| formula | space group | method | clamped-ion permittivity ε∞ computed with the r2SCAN functional |
|---|---|---|---|
| Rb2PdP2 | Cmcm | DFT-r2SCAN | 6.44 |
| LiAsTe2 | R-3m | DFT-r2SCAN | 19.94 |
| O₄RhTa | I4₁md | DFT-r2SCAN | 7.59 |
| AgCs₂NbS₄ | Fddd | DFT-r2SCAN | 4.13 |